First-principles data

Task: estimate the spin-polarised G₀W₀@r2SCAN (with PBEsol+U's spin-orbit coupling added) result for BaMnTeO₆ in P312, trigonal (start: r²SCAN).
Answer: spin–orbit-corrected G₀W₀(r²SCAN) bandgap 4.29 eV, splitting between majority- and minority-spin CBMs in r²SCAN-based G0W0 with spin-orbit interaction 0.00 eV and energy of the lowest unoccupied d level above the conduction band minimum (G0W0 on r2SCAN, with SOC) 0.00 eV

Q: What does spin-polarised G₀W₀@r2SCAN (with PBEsol+U's spin-orbit coupling added) give for ilmenite-type MgMnO₃ (start: r²SCAN)?
A: The spin–orbit-corrected G₀W₀(r²SCAN) bandgap is 3.73 eV, the splitting between majority- and minority-spin CBMs in r²SCAN-based G0W0 with spin-orbit interaction is 0.07 eV and the energy of the lowest unoccupied d level above the conduction band minimum (G0W0 on r2SCAN, with SOC) is 0.00 eV.

Q: What does spin-polarised G₀W₀@r2SCAN (with r2SCAN+U's spin-orbit coupling added) give for ZnMnCr₄S₈ in F4̄3m, cubic (start: r²SCAN)?
A: The spin–orbit-corrected G₀W₀(r²SCAN) bandgap is 1.80 eV, the splitting between majority- and minority-spin CBMs in r²SCAN-based G0W0 with spin-orbit interaction is 0.36 eV and the energy of the lowest unoccupied d level above the conduction band minimum (G0W0 on r2SCAN, with SOC) is 0.00 eV.